DFT results

Calculations on Be2GeSiN4 [I-4] with r2SCAN+rVV10 yield a cell volume of 139.4 Å³ and a number of formula units Z of 2.
Calculations on LiBiO2 [R-3m] with DFT-PBE yield a unit cell volume (hexagonal axes) of 165.5 Å³ and a number of formula units Z of 3.
Calculations on Ag2NiO2 [R-3m] with HISS (remark: doubtful: it relaxed to a cell whose proportions differ from the given one's by over 8%) yield a volume of the conventional unit cell (hexagonal axes) of 179.2 Å³ and a number of atoms in the cell of 15.
Calculations on V16ON [Cmmm] with DFT-PBEsol yield a unit-cell volume of 436.3 Å³ and a number of formula units Z of 2.
Calculations on BaAs2 [P6/mmm] with DFT-PBEsol yield a conventional cell volume (3 atoms) of 82.39 Å³ and a volume per atom of 27.46 Å³.
With TM, we obtain for LiNbN2 [R-3m] a volume of the conventional unit cell (hexagonal axes) of 149.1 Å³ and a number of formula units Z of 3.
Calculations on Hg3AsS4Br [P63mc] with DFT-PBE yield a unit cell volume of 509.6 Å³ and a number of formula units Z of 2.
With r2SCAN+rVV10, we obtain for KMgCrSe3 [P21/m] a unit cell volume (Z = 2) of 299.5 Å³.
Calculations on HfIn3 [Fmmm] with r2SCAN+SOC yield a unit cell volume of 352.2 Å³ and a number of atoms in the cell of 16.
With DFT-PBEsol, we obtain for β-strontium disilicide [I41/amd] a conventional cell volume of 265.9 Å³, a number of atoms in the cell of 12 and a volume per atom of 22.16 Å³.
Calculations on TiHfSi2 [Pmmm] with PET-OMat-S (machine-learned potential) yield a volume of the conventional unit cell (4 atoms) of 64.95 Å³ and a volume per atom of 16.24 Å³.
With r2SCAN+D3(BJ), we obtain for 1T-hafnium(IV) sulfide [P-3m1] a volume of the unit cell (Z = 1) of 66.55 Å³.